1. hexagonal Ba3Sr3As4P2 (space group P-62m, no. 189): r2SCAN+rVV10 volume 32 Å³ per atom
2. triclinic MgP4O8 (space group P-1, no. 2): r2SCAN+D3(BJ) hole mass (harmonic mean over directions) 1.806 m_e